{"formula": "Ca2VO4Cl", "sg": "#57", "case": "at 300 K", "xc": "r2SCAN meta-GGA", "median mean free path of heat carriers [nm]": 6.1, "v_median of heat-carrying phonons [km s⁻¹]": 2.5, "median phonon scattering time for heat-carrying modes [ps]": 2.5}
{"formula": "AuGaO2", "sg": "#194", "case": "at 300 K", "xc": "r2SCAN meta-GGA", "median mean free path of heat carriers [nm]": 70, "v_median of heat-carrying phonons [km s⁻¹]": 2.7, "median phonon scattering time for heat-carrying modes [ps]": 27}